| formula | space group | functional | result |
|---|---|---|---|
| Sr2ZnAs2 | Cmc21 | r²SCAN+rVV10 | average phonon frequency of the Sr atoms 118 cm^-1; average phonon frequency of the Zn atoms 123 cm^-1; average phonon frequency of the As atoms 143 cm^-1 |
| Na3Ca3AlSb4 | P63mc | r²SCAN+rVV10 | average phonon frequency of the Na atoms 145 cm^-1; average phonon frequency of the Ca atoms 144 cm^-1; average phonon frequency of the Al atoms 269 cm^-1; average phonon frequency of the Sb atoms 98 cm^-1 |